Calculated properties

r2SCAN+rVV10 gives the (100) face of defect chalcopyrite Ga2HgTe4 a specific surface energy of 0.48 J/m2.
HSE predicts that the (100) face of In4SbTe3 (space group I4/mmm) (film thickness 9.2 Å) (remark: doubtful: it includes the strain energy of another functional's geometry) has a specific surface energy of 0.24 J/m2.
r2SCAN+U gives the (110) face of VMg2O4 (space group I41/amd) (terminated by half a layer of Mg2O4 over V) a specific surface energy of 1.02 J/m2.
r²SCAN predicts that the (0001) face of Ni2BaGe (space group P63/mmc) (spin-paired calculation) has a specific surface energy of 0.82 J/m2.
r2SCAN+rVV10 predicts that the (102) face of SnGa2MgN4 (space group I-42m) has a specific surface energy of 2.08 J/m2.
rigid-ion Morse (force field) gives the (010) surface of MgZnO2 (space group Pmc21) (5.6 Å film) a specific surface energy of 1.21 J/m2.
r²SCAN predicts that the (-113) face of ZrBa4N4 (space group P-1) (terminated by N (out of Ba2ZrN2) over Ba (out of BaN), N (out of BaN), Ba2ZrN (out of Ba2ZrN2) and BaN) has a specific surface energy of 0.72 J/m2.
r²SCAN predicts that the (001) face of Ru2Ba2O7 (space group Ima2) has a specific surface energy of 0.66 J/m2.
r2SCAN+rVV10 gives the (010) surface of SrAs2S4 (space group P1) a specific surface energy of 0.40 J/m2.
r²SCAN predicts that the (311) surface of LuSc2WRu4 (space group Fd-3m) has a specific surface energy of 2.47 J/m2.
r²SCAN gives the (010) face of MgB2C2 (space group Pnnm) (remark: may be polar) a specific surface energy of 1.82 J/m2.
r2SCAN+rVV10 predicts that the (20-23) face of Mo3Ta2Si (space group P63/mmc) has a specific surface energy of 3.21 J/m2.
r²SCAN predicts that the (131) face of Ti2Ge3Si (space group C2221) has a specific surface energy of 1.44 J/m2.
r2SCAN+rVV10 predicts that the (10-10) face of BiPt2Sb (space group P-6m2) has a specific surface energy of 0.85 J/m2.
r²SCAN predicts that the (112) face of SnAl2Cu13S16 (space group Pmm2) has a specific surface energy of 0.50 J/m2.
r²SCAN gives the (001) face of Mg2BaGe2 (space group I4/mmm) (terminated by half a layer of Ba over Ge) a specific surface energy of 0.72 J/m2.
HSE predicts that the (11-20) face of ZnLaAsN (space group R3m) (film thickness 5.9 Å) (remark: doubtful: it includes the strain energy of another functional's geometry) has a specific surface energy of 0.80 J/m2.
r²SCAN predicts that the (110) surface of Ba4Y2Cu5FeO14 (space group Cmmm) has a specific surface energy of 1.06 J/m2.
r2SCAN+U+rVV10 predicts that the (0001) face of Ni4CaO8 (space group R-3m) has a specific surface energy of 1.05 J/m2.
PET-OMat-S (machine-learned potential) predicts that the (100) face of B19 PdTi (space group Pmma) (film thickness 13.6 Å) has a specific surface energy of 1.59 J/m2.
r²SCAN gives the (100) face of MnKF3 (space group P21/m) (film thickness 8.8 Å) (remark: not the ground state; doubtful: it includes the strain energy of another functional's geometry) a specific surface energy of 0.55 J/m2.
r²SCAN predicts that the (116) face of B2AsP (space group I-42d) (remark: may be polar) has a specific surface energy of 1.84 J/m2.
r²SCAN predicts that the (01-18) surface of Mg3Rh4Cd (space group R-3m) has a specific surface energy of 1.63 J/m2.
r²SCAN predicts that the (21-30) surface of Cs3AgO (space group P63/mmc) (remark: perhaps lowered by a distortion) has a specific surface energy of 0.12 J/m2.